DFT results

Formula & Space group & Functional & Result & expt. \\
\hline
YAgP2S6 & P-31c, no. 163 & r²SCAN+rVV10 & constant-volume heat capacity at 50 K 66 J/(mol K); constant-volume heat capacity at 100 K 125 J/(mol K); constant-volume heat capacity at 200 K 188 J/(mol K); constant-volume heat capacity at 298 K 215 J/(mol K); constant-volume heat capacity at 600 K 239 J/(mol K); constant-volume heat capacity at 1000 K 246 J/(mol K) & - \\
BeGeAsP & Cc, no. 9 & r²SCAN & constant-volume heat capacity at 50 K 14.4 J/(mol K); constant-volume heat capacity at 100 K 38.0 J/(mol K); constant-volume heat capacity at 200 K 67.6 J/(mol K); constant-volume heat capacity at 298 K 81.6 J/(mol K); constant-volume heat capacity at 600 K 94.4 J/(mol K); constant-volume heat capacity at 1000 K 98.0 J/(mol K) & - \\
CaRh2O4 & Pnma, no. 62 & r²SCAN & constant-volume heat capacity at 50 K 11.2 J/(mol K); constant-volume heat capacity at 100 K 44.1 J/(mol K); constant-volume heat capacity at 200 K 100.1 J/(mol K); constant-volume heat capacity at 298 K 130.9 J/(mol K); constant-volume heat capacity at 600 K 161.7 J/(mol K); constant-volume heat capacity at 1000 K 169.4 J/(mol K) & - \\
3R-TaSe2 & R3m & r²SCAN+rVV10 & constant-volume heat capacity at 50 K 21.3 J/(mol K); constant-volume heat capacity at 100 K 48.0 J/(mol K); constant-volume heat capacity at 200 K 66.0 J/(mol K); constant-volume heat capacity at 298 K 70.5 J/(mol K) & - \\
BiAs2S4 & P1, no. 1 & r²SCAN+rVV10 & constant-volume heat capacity at 50 K 58.8 J/(mol K); constant-volume heat capacity at 100 K 106.4 J/(mol K); constant-volume heat capacity at 200 K 147.7 J/(mol K); constant-volume heat capacity at 298 K 161.0 J/(mol K); constant-volume heat capacity at 600 K 170.8 J/(mol K); constant-volume heat capacity at 1000 K 173.6 J/(mol K) & - \\
YMnSi & P4/nmm, no. 129 & r²SCAN & constant-volume heat capacity at 50 K 14.4 J/(mol K); constant-volume heat capacity at 100 K 40.8 J/(mol K); constant-volume heat capacity at 200 K 62.4 J/(mol K); constant-volume heat capacity at 298 K 68.7 J/(mol K); constant-volume heat capacity at 600 K 73.2 J/(mol K); constant-volume heat capacity at 1000 K 74.1 J/(mol K) & - \\
MgZnTe2 & P-4m2 & r²SCAN+rVV10 & constant-volume heat capacity at 50 K 40.0 J/(mol K); constant-volume heat capacity at 100 K 69.2 J/(mol K); constant-volume heat capacity at 200 K 89.2 J/(mol K); constant-volume heat capacity at 298 K 94.8 J/(mol K); constant-volume heat capacity at 600 K 98.4 J/(mol K); constant-volume heat capacity at 1000 K 99.2 J/(mol K) & - \\
fluorite-type SrCl2 & Fm-3m & r²SCAN+rVV10 & constant-volume heat capacity at 50 K 26.4 J/(mol K); constant-volume heat capacity at 100 K 53.4 J/(mol K); constant-volume heat capacity at 200 K 68.4 J/(mol K); constant-volume heat capacity at 298 K 71.7 J/(mol K); constant-volume heat capacity at 600 K 74.1 J/(mol K); constant-volume heat capacity at 1000 K 74.4 J/(mol K) & heat capacity 18.07 cal/(mol K) (α, 298 K) \\
AsO2 (arsenic dioxide) & P-1, no. 2 & r²SCAN+rVV10 & constant-volume heat capacity at 50 K 8.7 J/(mol K); constant-volume heat capacity at 100 K 21.3 J/(mol K); constant-volume heat capacity at 200 K 40.8 J/(mol K); constant-volume heat capacity at 298 K 53.1 J/(mol K); constant-volume heat capacity at 600 K 67.5 J/(mol K); constant-volume heat capacity at 1000 K 72.0 J/(mol K) & - \\
langasite-type Ba3Fe3NbSi2O14 & - & r²SCAN+U & constant-volume heat capacity at 50 K 92 J/(mol K); constant-volume heat capacity at 100 K 205 J/(mol K); constant-volume heat capacity at 200 K 347 J/(mol K); constant-volume heat capacity at 298 K 428 J/(mol K); constant-volume heat capacity at 600 K 524 J/(mol K); constant-volume heat capacity at 1000 K 554 J/(mol K) & - \\
TiSn3O8 & Immm, no. 71 & r²SCAN & constant-volume heat capacity at 50 K 24 J/(mol K); constant-volume heat capacity at 100 K 80 J/(mol K); constant-volume heat capacity at 200 K 170 J/(mol K); constant-volume heat capacity at 298 K 222 J/(mol K); constant-volume heat capacity at 600 K 275 J/(mol K); constant-volume heat capacity at 1000 K 290 J/(mol K) & - \\
Cu2HgSiSe2S2 & C2, no. 5 & r²SCAN & constant-volume heat capacity at 50 K 67.2 J/(mol K); constant-volume heat capacity at 100 K 120.0 J/(mol K); constant-volume heat capacity at 200 K 166.4 J/(mol K); constant-volume heat capacity at 298 K 182.4 J/(mol K); constant-volume heat capacity at 600 K 195.2 J/(mol K); constant-volume heat capacity at 1000 K 197.6 J/(mol K) & - \\